DFT results

Crystal; Symmetry; Method; Calculated E_gap [eV]
Sc3AsSe3; I4132; HSE06; 0.55